{"compound": "Eu2SiN2O2", "space_group": "P-3m1", "system": "at p = 2 GPa", "method": "HSE06", "net spin moment [μB per atom]": 1.71}
{"compound": "InPa3N6", "space_group": "Ia-3", "method": "r²SCANh", "net spin moment [μB per atom]": 0.00}
{"compound": "tetragonal GeO2", "method": "r²SCAN+rVV10", "net spin moment [μB per atom]": 0.00}
{"compound": "PuPdSn", "space_group": "P63/mmc", "method": "r2SCAN", "net spin moment [μB per atom]": 0.00}
{"compound": "CuCdAuSiTe4", "space_group": "P222", "method": "HSE06+D3", "net spin moment [μB per atom]": 0.00}
{"compound": "calcium ferrite-type SrIn2O4", "method": "r2SCAN", "net spin moment [μB per atom]": 0.00}
{"compound": "NbMn8Co3", "space_group": "P3m1", "method": "r2SCAN", "remark": "doubtful", "net spin moment [μB per atom]": 1.69}
{"compound": "MoFeP", "space_group": "Pnma", "method": "BEEF-vdW", "remark": "the magnetic order is undecided", "net spin moment [μB per atom]": 0.00}
{"compound": "Cu2MnAl Heusler alloy", "space_group": "Fm-3m", "method": "r2SCAN", "net spin moment [μB per atom]": 0.94, "experiment": "saturation moment per atom 1.03 μB (L21, spontaneous magnetisation at 4.2 or 5 K)"}
{"compound": "Co3Ga2Al", "space_group": "P4/mmm", "method": "r2SCAN", "net spin moment [μB per atom]": 0.00}
{"compound": "LiUF6", "space_group": "R-3", "method": "r²SCAN+U", "remark": "the magnetic order is undecided", "net spin moment [μB per atom]": 0.12}
{"compound": "Mg6ZnMnO8", "space_group": "P4/mmm", "method": "r²SCAN+U", "net spin moment [μB per atom]": 0.00}
{"compound": "Cs3Ba(PO4)2", "space_group": "C2/m", "method": "r2SCAN", "net spin moment [μB per atom]": 0.07}
{"compound": "RbBeSb", "space_group": "P6_3/mmc", "method": "r2SCAN", "net spin moment [μB per atom]": 0.00}
{"compound": "Tl3ScPu2S6", "space_group": "C2/m", "method": "r²SCAN+rVV10", "net spin moment [μB per atom]": 0.00}
{"compound": "TlCuPuSe3", "space_group": "Cmcm", "method": "r²SCAN+rVV10", "net spin moment [μB per atom]": 0.67}
{"compound": "Zr2IrIn", "space_group": "P4/mmm", "method": "r2SCAN", "net spin moment [μB per atom]": 0.00}
{"compound": "Zn5O4", "space_group": "R-3m", "method": "r2SCAN", "net spin moment [μB per atom]": 0.00}
{"compound": "YHfZr7Al3", "space_group": "Cmmm", "method": "r2SCAN", "net spin moment [μB per atom]": 0.00}
{"compound": "PbTi2O6", "space_group": "C2/m", "method": "r²SCAN+rVV10", "net spin moment [μB per atom]": 0.00}
{"compound": "attakolite (CaMnAl4SiO3(PO4)3(OH)5)", "method": "r²SCAN+U", "net spin moment [μB per atom]": 0.00}
{"compound": "VFeP", "space_group": "P2_1/m", "method": "r2SCAN", "net spin moment [μB per atom]": 0.00}
{"compound": "Am6VO12", "space_group": "R-3", "method": "r2SCAN", "net spin moment [μB per atom]": 1.84}
{"compound": "Ti2CrAu", "space_group": "P4/mmm", "method": "r2SCAN", "net spin moment [μB per atom]": 0.03}
{"compound": "MgMn4Sn6", "space_group": "I-42m", "method": "r2SCAN", "net spin moment [μB per atom]": 0.00}
{"compound": "ThGe2", "space_group": "Cmmm", "method": "r²SCAN+rVV10", "net spin moment [μB per atom]": 0.00}
{"compound": "Ga2SeO5", "space_group": "Immm", "method": "r²SCAN+rVV10", "net spin moment [μB per atom]": 0.00}
{"compound": "ZrRuCoMg", "space_group": "F-43m", "system": "on the lattice of ZrRuCoAl", "method": "HSE06", "remark": "doubtful: the cells may be in different spin or electronic states, so their differences needn't come from the stated change", "net spin moment [μB per atom]": 0.21}
{"compound": "HgGa2S2", "space_group": "P-3m1", "method": "r²SCAN+rVV10", "net spin moment [μB per atom]": 0.00}
{"compound": "Sr3Cr2MoO9", "space_group": "P-3m1", "method": "r²SCAN+U", "net spin moment [μB per atom]": 0.00}
{"compound": "Na2CdTe2", "space_group": "Cmc21", "method": "r²SCAN+rVV10", "net spin moment [μB per atom]": 0.00}
{"compound": "TiAlO3", "space_group": "R-3", "system": "+1% biaxial strain in the (0001) plane, other dimensions held", "method": "HSE06", "net spin moment [μB per atom]": 0.20}